compound & symmetry & functional & result \\
\hline
TaWSi & Pnma, No. 62 & r2SCAN & zz component of the Si electric-field-gradient tensor in its principal axis system 1.96 ×10²¹ V/m²; EFG asymmetry parameter η at the Si site 0.82 \\
PbTeO$_3$ & P2$_1$/c, No. 14 & PBEsol & hole effective mass (harmonic mean over directions) 1.252 m₀ \\